Simulation summary

Pd7SnP2 (space group I4/mmm)
functional: DFT-r2SCAN
spectral width of the hyperbolic regime: 0.00 eV
mean imaginary dielectric constant ε₂ due to interband transitions at wavelengths of 800 to 2500 nm: 34

Al$_9$Pd$_2$La (space group I4$_1$/amd)
functional: DFT-r2SCAN
spectral width of the hyperbolic regime: 0.00 eV
mean imaginary dielectric constant ε₂ due to interband transitions at wavelengths of 800 to 2500 nm: 69

Ga$_7$AuCa$_2$ (space group P4mm)
functional: DFT-r2SCAN
spectral width of the hyperbolic regime: 0.00 eV
mean imaginary dielectric constant ε₂ due to interband transitions at wavelengths of 800 to 2500 nm: 25

CaNiRuAs2 (space group I-4m2)
functional: DFT-r2SCAN
spectral width of the hyperbolic regime: 0.00 eV
mean imaginary dielectric constant ε₂ due to interband transitions at wavelengths of 800 to 2500 nm: 31

Ni$_3$Fe (space group C2/m)
functional: DFT-r2SCAN
spectral width of the hyperbolic regime: 0.00 eV
mean imaginary dielectric constant ε₂ due to interband transitions at wavelengths of 800 to 2500 nm: 28

Ni4InSi (space group Pmc21)
functional: DFT-r2SCAN
spectral width of the hyperbolic regime: 0.00 eV
mean imaginary dielectric constant ε₂ due to interband transitions at wavelengths of 800 to 2500 nm: 51

Sr2Pd4Sn3Ge (space group P-4m2)
functional: DFT-r2SCAN
spectral width of the hyperbolic regime: 0.00 eV
mean imaginary dielectric constant ε₂ due to interband transitions at wavelengths of 800 to 2500 nm: 40

PdTh (space group Pnma)
functional: DFT-r2SCAN
spectral width of the hyperbolic regime: 0.00 eV
mean imaginary dielectric constant ε₂ due to interband transitions at wavelengths of 800 to 2500 nm: 49